First-principles data

formula  symmetry  functional  remark  result
Ir2SnPb7  Cm  PET-OMat-S (machine-learned potential)  -  unit cell volume (20 atoms) 539.4 Å³
Ge2 Hf1 Pd7  #139  r2SCAN meta-GGA  -  unit cell volume 322.8 Å³; number of atoms in the cell 20
Ge1 Li2 O6 Te1  #146  vdW-DF-cx  -  unit cell volume (hexagonal axes, Z = 3) 315.3 Å³
GeSi3  Pmmn  DFT (PBEsol)  -  unit cell volume (8 atoms) 164.9 Å³
CaIn2Al2  Imm2  SevenNet-l3i5 (machine-learned potential)  -  unit cell volume (10 atoms) 246.8 Å³
Co3 Si4 W1  #146  GFN1-xTB (tight binding)  -  unit cell volume (hexagonal axes) 311.7 Å³; number of formula units Z 3
As1 S1 Sb1 Te2  #8  DFT (PBEsol)  -  unit cell volume (Z = 4) 539.3 Å³
NaInI4  I-4  DFT (PBEsol)  doubtful: it relaxed to a cell whose proportions differ from the given one's by over 8%  unit cell volume 566.0 Å³; number of formula units Z 2
Mg2ZnO3  Immm  DFT (PBEsol)  -  unit cell volume (12 atoms) 113.7 Å³
HfZr4O10  I4/mmm  DFT (PBEsol)  -  unit cell volume (30 atoms) 323.4 Å³; volume per atom 10.78 Å³
Br1 Cl3 Ir2 O2  #5  rev-vdW-DF2  -  unit cell volume 306.7 Å³; number of atoms in the cell 16
Ba1 Hf2 O6 Pb1  #6  DFT (PBEsol)  -  unit cell volume (10 atoms) 142.1 Å³; volume per atom 14.21 Å³
NbWO5  Amm2  PET-OMAD-S (machine-learned potential)  -  unit cell volume (Z = 2) 188.7 Å³
Br12 Pb5 Ra1  #12  r²SCAN+rVV10  -  unit cell volume (Z = 2) 1306 Å³
In3GaAs2Sb2  Pmm2  DFT-LDA  -  unit cell volume (8 atoms) 233.5 Å³
Pt  Fm-3m  SCAN  -  unit cell volume (4 atoms) 59.78 Å³